[r2SCAN] Zr3CN2 (P-3m1), on the lattice of Ti3CN2: mean NN distance = 2.125 Å, average distance from the Zr site to its 6 nearest neighbors = 2.132 Å
[r2SCAN] trigonal Y9In3O2 (P-3m1), +1.8% shear deformation between [11-20] and [1-100]: mean NN distance = 2.607 Å, min. Y–1NN distance = 2.356 Å, maximum first-shell bond length around yttrium = 2.434 Å
[r2SCAN] orthorhombic NiCu3Ru5 (Imm2), +1% biaxial strain parallel to (001), zero out-of-plane strain: mean NN distance = 2.574 Å, min. Ru–1NN distance = 2.567 Å, maximum first-shell bond length around ruthenium = 2.719 Å
[PBEsol] Zr3Pt3ZnAl2, slab model of the (010) surface, approximately 12 Å in thickness, {10-10}-oriented in the parent hexagonal frame, palladium in place of the outermost platinum: mean NN distance = 2.638 Å, thickness between the outermost atoms = 10.48 Å, substituent–host nearest-neighbor distance in the film = 2.622 Å
[r2SCAN] monoclinic Pt2Cu (C2/c), constrained to the Al2Cu lattice: mean NN distance = 2.682 Å, average distance from the Pt site to its 12 nearest neighbors = 2.723 Å
[PBEsol] tetragonal Ca2CuFeO3Se (P4/nmm), (100) face, thickness t = 5.7 Å: mean NN distance = 2.097 Å, slab thickness between the outermost nuclei = 4.518 Å, shortest interatomic distance = 1.846 Å
[PBEsol] cubic AlPd3 (Pm-3m), constrained to the CrPd3 lattice: mean NN distance = 2.719 Å, average distance from the Al site to its 12 nearest neighbors = 2.719 Å
[HSE06+D3] monoclinic YClBr2 (C2/m), +2.25% biaxial strain parallel to (001), zero out-of-plane strain: mean NN distance = 2.729 Å, min. Y–1NN distance = 2.651 Å, maximum first-shell bond length around yttrium = 2.810 Å